Computed values

[r²SCAN+rVV10] C26H28Cl2CuN4O8 (P-1): electron density of states mass = 8.2 m_e, effective density of conduction states at 300 K = 5.9e+20 per cm³, distance to the next conduction band of its spin = 1.46 eV, distance to the conduction bottom of the other spin = 1.53 eV, hole mass = 10 m_e, hole density of states mass = 7.4 m_e
[r²SCAN+rVV10] ScNa3K3Br8 (R-3m): electron density of states mass = 7.0 m_e, effective density of conduction states at 300 K = 4.6e+20 per cm³, distance to the next conduction band of its spin = 0.00 eV, distance to the conduction bottom of the other spin = 0.08 eV, hole mass = 17 m_e, hole density of states mass = 10 m_e
[DFT (r2SCAN)] ScHO (F-43m): electron density of states mass = 3.8 m_e, effective density of conduction states at 300 K = 1.8e+20 per cm³, distance to the next conduction band = 1.19 eV, hole mass = 1.3 m_e, hole density of states mass = 5.8 m_e, effective density of valence states at 300 K = 3.5e+20 per cm³
[r²SCAN+rVV10] Rb3GeS3 (C2/m): electron density of states mass = 1.2 m_e, effective density of conduction states at 300 K = 3.3e+19 per cm³, distance to the next conduction band = 0.71 eV, hole mass = 1.8 m_e, hole density of states mass = 2.8 m_e, effective density of valence states at 300 K = 1.2e+20 per cm³